[HSE06] rhombohedral cesium lead fluoride: volume of the unit cell (hexagonal axes, 30 atoms) = 684.3 Å³, volume per atom = 22.81 Å³
[r²SCAN+U] Na2LiMnCl6 [P1]: volume of the unit cell (10 atoms) = 225.5 Å³, volume per atom = 22.55 Å³